DFT results

compound	symmetry	case	theory	remark	result	measured
TaMo2Ga	P4/mmm	-	PET-OMAD-S (machine-learned potential)	-	lowest optical phonon at the zone centre (negative if imaginary) 145.1 cm⁻¹	-
ZnTiSb(PO4)3	R3c	-	r2SCAN	-	mean Bader basin volume (Zn) 9.8 Å³; mean Bader basin volume (Ti) 7.3 Å³; mean Bader basin volume (Sb) 16.0 Å³; mean Bader basin volume (P) 2.9 Å³; mean Bader basin volume (O) 14.6 Å³	-
Cd3ZnIn2	P4/mmm	-	r2SCAN	-	volume 22 Å³/atom	-
InAl3SbAs3	Pm	-	r2SCAN+SOC	doubtful: it includes the strain energy of another functional's geometry	formation energy -0.5 eV/atom	-
Cs4Mn2PdF12	I41/amd	at 300 K	r2SCAN+U	-	frequency below which heat is carried in 100 nm grains (50%) 33 cm-1; frequency below which heat is carried in 100 nm grains (90%) 214 cm-1	-
geversite (PtSb2)	-	-	HSE06	-	calculated band gap 0.1 eV	band gap 0.11 eV (single crystal, thermal gap, resistivity)
MoAu3Ni	C2/c	on the lattice of MoPt3Ni	r2SCAN	-	mean distance to the nearest neighbour 2.644 Å; mean distance from the Au site to its 12 nearest neighbours 2.738 Å	-
Ca3Ni2O5	Immm	-	r2SCAN	-	lowest optical phonon at the zone centre (negative if imaginary) -64.22 cm⁻¹	-
AgAl4	R-3m	-3.6% uniaxial strain along [1-100], other dimensions held	EAM (force field)	-	energy relative to the unstrained cell 10.72 meV/atom; uniaxial stress, positive in tension -6.114 GPa	-
BaNb2O6	Pbam	Nb 3d core electrons, reference: niobium, in space group 229	r2SCAN	-	binding energy from the valence band top 204.87 eV; binding energy shift 2.57 eV; initial state part of the shift 0.80 eV; screening part of the shift 1.78 eV	-
YZnIn	Imm2	-	r2SCAN	-	states at the Fermi level 0.46 per eV per atom	-
SnAt2	-	2D sheet, two layers, turned 180°, At over At	r2SCAN	-	calculated smallest direct gap 1.938 eV	-
WNbRe2Te8	Imm2	-	r2SCAN+rVV10	-	formation energy -0.1 eV/atom	-
C8H10O8P2U	P21/c	at 300 K	r2SCAN+rVV10	-	lattice thermal conductivity within one 100 nm grain (a) 1.2 W/(m K); lattice thermal conductivity within one 100 nm grain (b) 1.1 W/(m K); lattice thermal conductivity within one 100 nm grain (c) 0.91 W/(m K)	-
M-HoTaO4	-	-	r2SCAN	-	formation energy -3.6 eV/atom	-
Hf2Rh6C (1 1 1)	Fm-3m	4.6 Å film	HSE12	-	work function 4.9 eV	-
InGe2NbO8	I-4m2	-	r2SCAN	signs depend on the cell's orientation	piezoelectric strain coefficient (d15) -14.6 pC/N; piezoelectric strain coefficient (d31) -0.5 pC/N	-
Im-3m K(110) on R-3m CuInO2(01-12)	-	-	r2SCAN+rVV10	this method failed a lab check: work of separation	work of separation 0.86 J/m²	-
BaAg2Al2	P4/nmm	-	r2SCAN	-	lattice constant a 4.610 Å; lattice constant c 11.19 Å	-
Y4Au5In (1 1 0)	P4/mmm	7.5 Å film	PBEsol	-	work function 3.5 eV	-
BaAg2SiTe2S2	C2	-	r2SCAN+rVV10	-	electron density of states mass 0.47 m_e; effective density of conduction states at 300 K 8.1e+18 per cm³; distance to the next conduction band 1.35 eV; hole mass 0.39 m_e; hole density of states mass 0.38 m_e; effective density of valence states at 300 K 5.8e+18 per cm³	-
AgCo2F6	P-1	-	r2SCAN+U	-	bulk modulus 77 GPa	-
a-Al2O3-HfO2-Sc2O3 (molar ratio 33.1:56.1:10.8)	-	-	r2SCAN with HSE06's shift	a learned potential made the glass	calculated Tauc gap 5.713 eV; refractive index at 633 nm 1.921	-
Ba2In	Pnma	dilute Si solute	r2SCAN	it replaces In; with a chemical potential of -1.0 eV for the replaced atom	heat of solution from its element -0.87 eV	-